When orthorhombic Cu2OF2 (Ibam) is calculated with r2SCAN+U, the total magnetic moment is 0.00 μB per formula unit.
When rhombohedral Sn2Cs2O3 (R-3m) is calculated with HSE06, the magnetic moment is 0.00 μB/formula unit.
When Cs2CaO2 (Pna21) is calculated with r2SCAN, the magnetic moment per formula unit is 0.00 μB.
We ran r2SCAN+rVV10 on monoclinic Na2SeS4 (P2_1/c) and found that its magnetic moment per formula unit is 0.00 μB.
When rock-salt CsH (Fm-3m) is calculated with r2SCANh, the net magnetic moment is 0.00 μB per formula unit.
When orthorhombic zinc tin phosphide (ZnSnP2) (Pna2_1) is calculated with r2SCAN+rVV10, the net moment is 0.00 μB/formula unit.
When orthorhombic CoErSi2 (Cmcm) is calculated with PBEsol+SOC (remark: other calculations of this phase find no net moment), the magnetic moment per formula unit is 2.47 μB.
When orthorhombic Sn2La3Ca (Ibam) is calculated with r2SCAN, the total magnetization per formula unit is 2.95 μ_B.